Computed values

r2SCAN run on SrGa3CmO7 [Cmm2] finished: calculated band gap including spin-orbit coupling = 2.69 eV
r2SCAN run on crystalline TiWN2 electrode on a-ZrO2, with 7 interfacial O atoms per nm² (remark: a learned potential made the glass) finished: work function of the separated electrode = 6.833 eV